Calculated properties

compound	system	method	remark	lattice thermal conductivity along the b axis at room temperature from the Boltzmann transport equation in HSE06 with the atomic mass of one element changed [W/m-K]	κ<sub>ph</sub> parallel to c at room temperature from the Peierls–Boltzmann equation at the HSE06 level, with one element assigned a different mass [W/m-K]
double perovskite barium manganese tungstate	temperature: 300, mass of: W, mass: 96.0	Boltzmann equation in the hybrid HSE06, with W's mass set to 96	without scattering by spins	3.54	3.54